Calculated properties

formula & symmetry & system & functional & result \\
\hline
RuMnBaP$_2$ & P4/mmm & double counting: fixed, kelvin: 600 & PBEsol+DMFT at 600 K with a fixed double counting & smaller of the magnetic-ion shares of the valence and conduction band edge states in DMFT, taken as 0 when no gap exists or a wide band sets it 0.0 % \\
Mn$_4$Ca$_3$Si$_4$ & I4/mmm & double counting: fixed, kelvin: 600 & PBEsol+DMFT at 600 K with a fixed double counting & smaller of the magnetic-ion shares of the valence and conduction band edge states in DMFT, taken as 0 when no gap exists or a wide band sets it 0.0 % \\
AlFe$_3$C & R$\bar{3}$m & double counting: fixed, kelvin: 600 & PBEsol+DMFT at 600 K with a fixed double counting & smaller of the magnetic-ion shares of the valence and conduction band edge states in DMFT, taken as 0 when no gap exists or a wide band sets it 0.0 % \\
Co$_4$N & Pm$\bar{3}$m & double counting: fixed, kelvin: 600 & PBEsol+DMFT at 600 K with a fixed double counting & smaller of the magnetic-ion shares of the valence and conduction band edge states in DMFT, taken as 0 when no gap exists or a wide band sets it 0.0 %; mean persistent Co moment (DMFT) 0.9 μB \\
MnNa$_2$O$_2$ & Immm & double counting: following, kelvin: 600 & PBEsol+DMFT at 600 K & smaller of the magnetic-ion shares of the valence and conduction band edge states in DMFT, taken as 0 when no gap exists or a wide band sets it 0.0 % \\
BaMn2O3 & Immm & double counting: following, kelvin: 600 & PBEsol+DMFT at 600 K & smaller of the magnetic-ion shares of the valence and conduction band edge states in DMFT, taken as 0 when no gap exists or a wide band sets it 0.0 % \\
Fe$_2$V & I4/mmm & double counting: fixed, kelvin: 600 & PBEsol+DMFT at 600 K with a fixed double counting & smaller of the magnetic-ion shares of the valence and conduction band edge states in DMFT, taken as 0 when no gap exists or a wide band sets it 0.0 % \\
La2Co7 & R-3m & u: 6.6, double counting: fixed, kelvin: 600 & PBEsol+DMFT at 600 K with U = 6.6 eV and a fixed double counting & smaller of the magnetic-ion shares of the valence and conduction band edge states in DMFT, taken as 0 when no gap exists or a wide band sets it 0.0 % \\
1T-VS$_2$ & P$\bar{3}$m1 & j: 0.85, double counting: fixed, kelvin: 600 & PBEsol+DMFT at 600 K with J = 0.85 eV and a fixed double counting & smaller of the magnetic-ion shares of the valence and conduction band edge states in DMFT, taken as 0 when no gap exists or a wide band sets it 0.0 % \\
MnB$_2$O$_4$ & I$\bar{4}$ & double counting: following, kelvin: 600 & PBEsol+DMFT at 600 K & smaller of the magnetic-ion shares of the valence and conduction band edge states in DMFT, taken as 0 when no gap exists or a wide band sets it 59 %; mean persistent Mn moment (DMFT) 4.9 μB \\
layered perovskite MoSr$_2$O$_4$ & - & - & PBEsol+DMFT at 600 K & smaller of the magnetic-ion shares of the valence and conduction band edge states in DMFT, taken as 0 when no gap exists or a wide band sets it 0.0 % \\
λ-MnO$_2$ & - & double counting: following, kelvin: 600 & PBEsol+DMFT at 600 K with no U on the anions & smaller of the magnetic-ion shares of the valence and conduction band edge states in DMFT, taken as 0 when no gap exists or a wide band sets it 57 % \\
Ni$_3$FeSi$_2$ & P$\bar{3}$m1 & double counting: fixed, kelvin: 600 & PBEsol+DMFT at 600 K with a fixed double counting & smaller of the magnetic-ion shares of the valence and conduction band edge states in DMFT, taken as 0 when no gap exists or a wide band sets it 0.0 % \\
FeBa$_2$SbO$_6$ & Cmmm & double counting: following, kelvin: 600 & PBEsol+DMFT at 600 K & smaller of the magnetic-ion shares of the valence and conduction band edge states in DMFT, taken as 0 when no gap exists or a wide band sets it 6 % \\
Cr$_3$AlMg$_2$O$_8$ & R$\bar{3}$m & double counting: following, kelvin: 1200 & PBEsol+DMFT at 1200 K & smaller of the magnetic-ion shares of the valence and conduction band edge states in DMFT, taken as 0 when no gap exists or a wide band sets it 81 % \\
Co$_2$GeO$_4$ & Fd$\bar{3}$m & double counting: following, kelvin: 600 & PBEsol+DMFT at 600 K & smaller of the magnetic-ion shares of the valence and conduction band edge states in DMFT, taken as 0 when no gap exists or a wide band sets it 0.0 % \\